Task: estimate the r2SCAN meta-GGA result for Ge2PdSr2 (C2/m, no. 12).
Answer: near-Fermi-level density of states (DOS, window half-width ≈ 0.2 eV) 0.509 states/eV per atom

Task: estimate the r2SCAN meta-GGA result for Sr5Ga2Sn5 (C2/m).
Answer: hyperbolic bandwidth 0.63 eV and average interband ε₂ between 800 and 2500 nm 19

Q: What does HSE06 hybrid DFT give for orthorhombic F3H4MnN perovskite?
A: The magnitude of the largest Mn magnetic moment within atomic spheres is 4.27 μB.

Q: What does r2SCAN meta-GGA give for CNb10Si6 (10-10) (P-31m, no. 162) (outermost layer 2 Si, subsurface 2 Nb)?
A: The outward relaxation of surface Si atoms relative to the slab center is -0.01 Å.

Task: estimate the HSE06 hybrid DFT result for Cl6KNaPu (Cm, no. 8).
Answer: largest single-site spin moment (m_max) 4.245 μB

Q: What does r2SCAN meta-GGA give for silicon scandium yttrium aluminum oxide glass (Sc/(Si+Sc+Y+Al) = 0.27, Y/(Si+Sc+Y+Al) = 0.2, Al/(Si+Sc+Y+Al) = 0.17) (remark: a learned potential made the glass)?
A: The formation energy per atom (ΔEf) is -3.340 eV/atom.

Q: What does r²SCAN+rVV10 give for monoclinic YTaO4(001) covered by trigonal SrSb2O6(10-12)?
A: The W_sep is 1.42 J m⁻², the shortest nearest-neighbor distance across the interface is 1.89 Å and the interface dipole is -0.82 eV.

Task: estimate the r²SCAN+rVV10 shifted to the HSE06 gap result for Cl3K7O2 (I4/mmm, no. 139).
Answer: theoretical absorption edge offset above Eg 0.14 eV, absorption threshold for vertical transitions at α = 10 μm⁻¹ 6.22 eV, coefficient of direct absorption for 589 nm light 0.00 per μm and maximum theoretical PV efficiency for a 0.5-micrometer-thick absorber (direct absorption only) 13.5 %